crystal	symmetry	theory	remark	ΔE<sub>f</sub> [eV/atom]
NaYTe<sub>4</sub>O<sub>10</sub>	No. 133	DFT-HSE06	-	-1.6
Ga<sub>2</sub>B<sub>2</sub>NP<sub>3</sub>	No. 156	DFT-HSE06	doubtful: it includes the strain energy of another functional's geometry	0.2